Calculated properties

Within time-dependent r2SCAN, WReB4 (Pmmn) is found to have a main peak of electron energy loss by TDDFT of 26.6 eV.